1. hexagonal NaNbTe2 (P63/mmc), temperature: 300, doping: 20: a constant relaxation time in r²SCAN with spin-orbit coupling thermopower at 300 K for electron doping of 10²⁰ cm⁻³ within the constant scattering time approximation -193 μV K⁻¹, S (p-type, 10²⁰ cm⁻³, 300 K, constant τ) 163 μV K⁻¹
2. triclinic CTeO5 (P-1): r²SCAN+rVV10 average volume per atom 14.5 Å³ per atom
3. monoclinic Y6Zr3W3N16 (Pm): r2SCAN computed E_g 2.39 eV
4. tetragonal NaAuF4 (I4/mcm), T/K = 300: r2SCAN frequency at 50% cumulative lattice thermal conductivity for 100 nm grains 48 cm-1, frequency at 90% cumulative lattice thermal conductivity for 100 nm grains 249 cm-1
5. MgSc2S4 thiospinel, Li replacing Mg (Li_Mg), under the most favorable growth conditions for the defect: r²SCAN with HSE06 band edges defect formation energy ΔH_D,q (q = -1, E_F = E_V) 1.53 eV
6. Nb16.8Hf13.7O69.5 glass: r²SCAN+rVV10 (remark: a learned potential made the glass) electronic dielectric constant 4.33, ε_s 18.1
7. tetragonal SrSc2S4 (I422), same cell size and shape as SrAl2S4: MVS computed E_g 1.96 eV
8. orthorhombic Zr3FeZn2 (Cmmm): r2SCAN magnetic transition temperature (MFA) 650 K, Curie-Weiss temperature θ_CW 650 K
9. CsYPuI6 (P312): r²SCAN+rVV10 enthalpy of formation -1.55 eV per atom
10. rhombohedral Li3Sc3RhO8 (R-3m): r2SCAN in-plane electron effective mass m*_ab 7.4 m0, electron effective mass along the c axis 12 m0
11. Ag2CdSiSe2S2 (C2), Ni on Cd's site, in the growth that favours it most: r²SCAN with HSE06 band edges defect formation energy ΔH_D,q (q = +2, E_F = E_V) 0.94 eV, defect formation energy ΔH_D,q (q = +1, E_F = E_V) 0.79 eV, defect formation energy ΔH_D,q (q = 0, E_F = E_V) 0.57 eV, defect formation energy ΔH_D,q (q = -1, E_F = E_V) 1.80 eV, defect formation energy ΔH_D,q (q = -2, E_F = E_V) 4.45 eV
12. interfacial arsenic impurity on silicon lattice sites, TiSi(101) on Si(001), sheet concentration of 1.69×10¹⁴ atoms/cm²: r2SCAN (remark: a nearly equal site gives another shift; an idealized interface; this method failed its lab check) site energy when replacing silicon in the second atomic layer of TiSi, with the main interface site taken as zero 0.20 eV, energy change on moving the impurity from the main interface site to the Si site in the bulk of TiSi 0.36 eV
13. orthorhombic Ti3Cu2In2 (Cmmm): r2SCAN minimum Cu–Cu interatomic distance 2.43 Å, distance between the nearest copper and indium atoms 2.62 Å, distance between the nearest titanium and copper atoms 2.66 Å, minimum Ti–Ti interatomic distance 2.91 Å
14. SnGeBi2Te5 (R3m), Cl substituting for Te (next to 6 Bi), 1 in 20: HSE06 computed E_LUMO − E_HOMO 0.000 eV
15. rhombohedral SrEuTe2 (R-3m): r²SCAN+rVV10 interband contribution to ε_2 at 0.5 eV 3.2, interband contribution to ε_2 at 0.75 eV 2.2, interband contribution to ε_2 at 1 eV 1.7, interband contribution to ε_2 at 1.25 eV 1.5, interband contribution to ε_2 at 1.5 eV 1.4, interband contribution to ε_2 at 2 eV 0.74
16. rhombohedral SrPd2Sb (R-3m): r2SCAN absorption cross section per unit volume of a small sphere in water from 400 to 700 nm 30 μm²/μm³, absorption cross section per unit volume of a small sphere in water from 700 to 1350 nm 4.9 μm²/μm³